First-principles data

Q: What does r²SCAN+rVV10 give for Zr8O2N in P-3m1?
A: The density is 6.36 g/cm^3, the energy above the convex hull of competing phases is 104 meV per atom, the E<sub>coh</sub> per atom is 6.72 eV per atom and the density of states at the Fermi level is 0.81 per eV per atom.

Task: estimate the r²SCAN result for SrZr<sub>2</sub>O<sub>5</sub> in P6<sub>3</sub>.
Answer: density 5.18 g/cm^3, energy above the convex hull of competing phases 122 meV per atom and E<sub>coh</sub> per atom 6.95 eV per atom